Compound  Symmetry  Case  Functional  Remark  Result
V3Cr3Sb2  R32  on the lattice of V3Mo3Sb2  MGGAC  doubtful  net magnetic moment μ 0.39 μB per atom
BaBiAtO6  P312  -  r2SCAN shifted to the HSE06 gap  -  ordinary-ray index of refraction at a wavelength of 589 nm 2.28; refractive index along the c axis at 589 nm 2.08
Zn8SbO9F3  Imm2  -  HSE  -  calculated E_gap 2.25 eV
PbCs2Te4  Pnma  (301) face  r2SCAN+rVV10  -  specific surface energy 0.26 J/m²
BiCa4S2Cl  I4/mmm  -  OFR2  doubtful  CBM effective mass 0.42 mₑ
SmPdSn  Pnma  -  r²SCAN  -  unscreened free-electron (Drude) plasma energy 3.50 eV; lowest bare plasma energy over all polarisations 3.17 eV; energy of the lowest plasmon mode 13.50 eV; total solar absorptance of an opaque surface 51 %; fraction of daylight transmitted by a 10-nm-thick film 37 %; hyperbolic spectral bandwidth Δ(ħω) 0.00 eV
AgLaBaS2Se  Cmcm  -  GGA-PBEsol  -  calculated smallest direct gap 1.805 eV
TiY2K2S6  C2/m  -  r2SCAN+rVV10  -  conduction-band density-of-states effective mass 3.6 mₑ; NC (300 K) 1.7e+20 cm⁻³; energy difference between the first and second conduction bands 0.07 eV; mh 0.77 mₑ; density-of-states mass md* for holes 1.4 mₑ; effective DOS Nv (T = 300 K) 4.3e+19 cm⁻³
Zn2Ag2TeO6  C2/m  -  r²SCAN  without LO-TO splitting  top zone-centre optical mode 667 cm-1
TlBiTe2  R-3m  -  vdW-DF-cx  -  calculated E_gap 0.26 eV
ordered Zr0.5Ti0.5Se2  P2/m  -  r2SCAN+rVV10  -  sliding barrier ΔE_slide 2.89 meV Å⁻²; interlayer sliding barrier (at the harder gap if there are two) 2.89 meV Å⁻²
GdLiPo2  R-3m  -  r2SCAN+rVV10  -  ηQ(Po) 0.09